Computed values

r2SCAN + SOC predicts that electrons in YAgTe₂ (space group #113) (remark: The undoped crystal's own electrons and holes change the coefficient by 10 μV/K or more up to 10¹⁸ per cm³ at 900 K, and the second set's often at heavier doping and lower temperature too. Those values hang on the gap, and on giving electrons and holes the same relaxation time. r2SCAN usually makes a gap too narrow. HSE06 gives these bands a gap of 1.38 eV) has a highest power factor over relaxation time (300 K) of 12 ×10¹⁰ W/(m K² s), a highest power factor over relaxation time (600 K) of 42 ×10¹⁰ W/(m K² s) and a highest power factor over relaxation time (900 K) of 73 ×10¹⁰ W/(m K² s).

HSE predicts that an O interstitial in dolomite-type MgSn(BO₃)₂ has a transition level above valence band (+1/0) of 0.67 eV, a transition level below conduction band (+1/0) of 5.17 eV, a transition level above valence band (0/-2) of 3.65 eV and a transition level below conduction band (0/-2) of 2.19 eV.

r2SCAN+rVV10 with HSE06 band edges gives N replacing S in ordered W₀.₅Mo₀.₅S₂ (space group #164) (2d (1/3, 2/3, z) with z = 0.94, growth limit where the defect's ΔHf is lowest) a formation energy with Fermi level in mid gap of 1.26 eV.

r2SCAN + SOC predicts that holes in Tl₃VS₄ (thallium vanadium sulfide) (space group #217) has a highest power factor over relaxation time (300 K) of 30 ×10¹⁰ W/(m K² s), a highest power factor over relaxation time (600 K) of 50 ×10¹⁰ W/(m K² s) and a highest power factor over relaxation time (900 K) of 58 ×10¹⁰ W/(m K² s).

r²SCAN predicts that MnCN₂ (manganese carbodiimide) (space group #166) has an electron mass (in the ab plane) of 1.3 m_e and an electron mass (along c) of 2.2 m_e.

r2SCAN+rVV10 gives Ba2CeAg2S5 (space group C2/m) a formation energy of -1.70 eV per atom.

r²SCAN gives Cr₃GaHfSe₈ (space group #160) (parallel (FM) spin order) a largest spin moment on one atom of 2.891 μB.

r2SCAN+U predicts that SrBiMnSbO₆ (space group #7) has an elastic constant (C11) of 206 GPa, an elastic constant (C12) of 77.7 GPa, an elastic constant (C13) of 79.5 GPa, an elastic constant (C22) of 173 GPa, an elastic constant (C23) of 88.3 GPa and an elastic constant (C33) of 163 GPa.

r²SCAN gives NaBi₃O₂(AsO₄)₂ (space group #1) an electrons per atom (filled shells, Bi 6s) of 1.8, a band centre from the valence band top (filled shells, Bi 6s) of -8.03 eV, an electrons per atom (filled shells, Bi 6p) of 1.3, a band centre from the valence band top (filled shells, Bi 6p) of -3.59 eV, an electrons per atom (filled shells, As 4s) of 0.5 and a band centre from the valence band top (filled shells, As 4s) of -8.44 eV.

r²SCAN predicts that Zr₅Ge₂Si₂ (space group #64) (remark: elastically unstable) has an elastic constant (C44) of 62.1 GPa, an elastic constant (C55) of 67.9 GPa and an elastic constant (C66) of -46.9 GPa.

r2SCAN+rVV10 gives Fr₂CaI₂Cl₂ (space group #139) an energy above hull of 0.0 meV/atom, a density of 4.69 g/cm³ and a formation energy with spin-orbit coupling of -2.209 eV/atom.

r²SCAN predicts that CuPdO3 (space group Cmmm) has a formation energy of -0.59 eV per atom.